First-principles data

formula	symmetry	method	result
Ag3MnCl6 (silver manganese chloride)	No. 14	r2SCAN+U	unit cell volume (20 atoms) 440.0 Å³; volume per atom 22.00 Å³
TaPt5 intermetallic	No. 65	MACE-MPA-0 (machine-learned potential)	unit-cell volume (12 atoms) 190.0 Å³
Mn2Ti7N9	Fm-3m	r2SCAN meta-GGA	volume of the unit cell (216 atoms) 2069 Å³
omega-phase hafnium metal	-	AM05	unit cell volume 63.93 Å³; number of atoms in the cell 3; volume per atom 21.31 Å³
In3Ga2Al2Sb7 (indium gallium aluminum antimonide)	No. 160	DFT-LDA	volume of the conventional unit cell (hexagonal axes, Z = 3) 1293 Å³
Ni3(PO4)2	Cmce	r2SCAN+U	volume of the conventional unit cell 502.8 Å³; number of formula units Z 4
A15 Mo3Ga	Pm-3n	DFT (PBEsol)	unit-cell volume (Z = 2) 118.8 Å³
Cd4BeO5 (cadmium beryllium oxide)	No. 4	r2SCAN meta-GGA	volume of the unit cell 258.8 Å³; number of atoms in the cell 20; volume per atom 12.94 Å³